Computed values

Pd3Cu4Ag (I4/mmm) / DFT (r2SCAN) / conventional cell volume 215.4 Å³ / number of atoms in the cell 16
SnSi3 (C2) / DFT (r2SCAN) / cell volume V (160 atoms) 3848 Å³ / volume per atom 24.05 Å³
ScTiNi2 (P4/mmm) / DFT (r2SCAN) / unit cell volume (Z = 1) 58.49 Å³ / volume per atom 14.62 Å³
CsCoO₂ (Pna2₁) / r2SCAN+U / conventional cell volume 289.4 Å³ / number of formula units Z 4